First-principles data

Formula & Space group & Theory & Result \\
\hline
InAlSb₂ & P4̄m2 & PBEsol & unit cell volume (4 atoms) 127.0 Å³ \\
iron(IV) fluoride & P2₁/c & r2SCAN & unit cell volume 124.8 Å³; number of atoms in the cell 10 \\
platinum monogermanide & P2₁3 & PBEsol & unit cell volume (Z = 4) 129.8 Å³; volume per atom 16.23 Å³ \\
CaPbCdHfO₆ & R3 & r2SCAN & unit cell volume (hexagonal axes) 414.0 Å³; number of atoms in the cell 30 \\
AuGeSb & F4̄3m & MS2 & unit cell volume 272.8 Å³; number of atoms in the cell 12 \\
Ru2AlP & Cmcm & r2SCAN+rVV10 & unit cell volume 213.9 Å³; number of atoms in the cell 16 \\
La2OCl & R-3m & LAK & unit cell volume (hexagonal axes) 269.1 Å³; number of formula units Z 3 \\
Bi₂InSe₄I & R3m & r2SCAN+rVV10 & unit cell volume (hexagonal axes, 24 atoms) 754.1 Å³; volume per atom 31.42 Å³ \\